With r2SCAN meta-GGA, we obtain for Au2 Yb1 in I4/mmm a G-modulus of 31 GPa and a Young's modulus of elasticity of 83 GPa.